* InSn3Bi (space group #11): r2SCAN+rVV10 volume of the unit cell (Z = 2) 288.1 Å³
* AgCuI2 (space group #140): DFT (PBEsol) volume of the unit cell (16 atoms) 400.6 Å³
* SrPS3 (space group #14): DFT (r2SCAN) volume of the unit cell (Z = 4) 484.8 Å³
* ScCoP (space group #62): DFT (PBEsol) volume of the unit cell 158.6 Å³, number of formula units Z 4, volume per atom 13.22 Å³
* In3GaTe2SeS (space group #8): PET-OMat-S+D3(BJ) (machine-learned potential) volume of the unit cell 493.1 Å³, number of formula units Z 2, volume per atom 30.82 Å³
* AgTa3S6 (space group #150): r2SCAN+rVV10 volume of the unit cell 408.6 Å³, number of atoms in the cell 20, volume per atom 20.43 Å³
* D022 VPt3 (space group #139): PET-OMat-S (machine-learned potential) volume of the unit cell 119.5 Å³, number of formula units Z 2
* orthorhombic Ag2SO4 (space group Fddd): DFT (r2SCAN) volume of the unit cell 763.6 Å³, number of formula units Z 8
* YSc5SiSe3S2 (space group #8): DFT (r2SCAN) volume of the unit cell 486.9 Å³, number of formula units Z 2
* RbKAgP (space group #11): hybrid DFT (HSE06) volume of the unit cell (Z = 2) 242.3 Å³, volume per atom 30.29 Å³
* Ti3SiC2 (space group P63/mmc): r2SCAN, at 300 K with vibrations volume of the unit cell 145.6 Å³, number of atoms in the cell 12
* Li2CdPb (space group #225): DFT (PBEsol) volume of the unit cell 308.0 Å³, number of atoms in the cell 16
* GeSb2Po2Te2 (space group #166): r2SCAN+rVV10 volume of the unit cell (hexagonal axes, 21 atoms) 667.0 Å³
* Pd8In3Bi (space group #187): MACE-MPA-0 (machine-learned potential) volume of the unit cell (12 atoms) 213.0 Å³, volume per atom 17.75 Å³
* Ag2ZnPbS4 (space group I-4): DFT (r2SCAN) volume of the unit cell (Z = 2) 379.5 Å³
* Zn5TeSe4 (space group I-4): r2SCAN+rVV10 volume of the unit cell 469.8 Å³, number of formula units Z 2
* VCu3 (space group #194): DFT (r2SCAN) volume of the unit cell (8 atoms) 99.88 Å³
* AgBO2 (space group #14): DFT (PBEsol) volume of the unit cell 181.1 Å³, number of atoms in the cell 16
* HfPdSi (space group #216): DFT (PBEsol) volume of the unit cell 215.9 Å³, number of atoms in the cell 12
* Ba3Cu2O5 (space group #8): DFT (r2SCAN) volume of the unit cell 698.0 Å³, number of formula units Z 4
* Ni3Hg2Ga (space group #123): DFT (PBE) volume of the unit cell 88.19 Å³, number of atoms in the cell 6, volume per atom 14.70 Å³
* TiMo2TaSi4 (space group #25): SevenNet-0 (machine-learned potential) volume of the unit cell (Z = 1) 123.5 Å³
* CuAlP2Se6 (space group P312): r2SCAN+rVV10 volume of the unit cell 224.3 Å³, number of atoms in the cell 10
* Sn3Ge (space group #12): DFT (PBEsol) volume of the unit cell 395.0 Å³, number of formula units Z 4
* MoPd2Pt (space group I4/mmm): DFT (r2SCAN) volume of the unit cell 119.4 Å³, number of formula units Z 2
* Hf3Ga5 (space group Pmmm): hybrid DFT (HSE06) volume of the unit cell 141.9 Å³, number of atoms in the cell 8, volume per atom 17.74 Å³
* Sr2TcO3N (space group #63): DFT (r2SCAN) volume of the unit cell 386.7 Å³, number of formula units Z 4
* t-ZrO2: rigid-ion Morse (force field) (remark: doubtful) volume of the unit cell (Z = 2) 66.04 Å³
* VCo4Ga3 (space group #63): DFT (r2SCAN) volume of the unit cell 373.2 Å³, number of formula units Z 4, volume per atom 11.66 Å³
* ZrTiH4 (space group C2/m): DFT (PBE) volume of the unit cell 99.04 Å³, number of atoms in the cell 12
* Ta3SbSe3 (space group P63/m): r2SCAN+rVV10 volume of the unit cell 317.5 Å³, number of formula units Z 2, volume per atom 22.68 Å³
* Pd6Cu2Zn (space group #69): r2SCAN+rVV10 volume of the unit cell (Z = 4) 495.3 Å³